DFT results

orthorhombic IrMgO4 (Pnc2, #30) (at 600 K) was studied in r2SCAN meta-GGA, where its frequency below which heat is carried (50%) equals 84 cm-1 and its frequency below which heat is carried (90%) equals 189 cm-1.

Cd2Sn2SbP3 (C2) (at 600 K) was studied in r2SCAN+rVV10, where its frequency below which heat is carried (50%) equals 29 cm-1 and its frequency below which heat is carried (90%) equals 84 cm-1.

triclinic NiBiLaBaO6 (P1, #1) (at 300 K) was studied in r2SCAN+U, where its frequency below which heat is carried (50%) equals 45 cm-1 and its frequency below which heat is carried (90%) equals 142 cm-1.

pyrochlore Y2Ge2O7 (at 600 K) was studied in r2SCAN meta-GGA, where its frequency below which heat is carried (50%) equals 73 cm-1 and its frequency below which heat is carried (90%) equals 275 cm-1.

MnGa (R-3m) (at 300 K) was studied in r2SCAN meta-GGA, where its frequency below which heat is carried (50%) equals 46 cm-1 and its frequency below which heat is carried (90%) equals 147 cm-1.

monoclinic PtSeS (P2_1/m, #11) (at 300 K) was studied in r2SCAN+rVV10, where its frequency below which heat is carried (50%) equals 72 cm-1 and its frequency below which heat is carried (90%) equals 125 cm-1.

monoclinic CrCuBaTe3 (P2_1/m, #11) (at 300 K) was studied in r2SCAN+rVV10, where its frequency below which heat is carried (50%) equals 33 cm-1 and its frequency below which heat is carried (90%) equals 86 cm-1.

tetragonal LiBO2 (at 600 K) was studied in r2SCAN meta-GGA, where its frequency below which heat is carried (50%) equals 151 cm-1 and its frequency below which heat is carried (90%) equals 475 cm-1.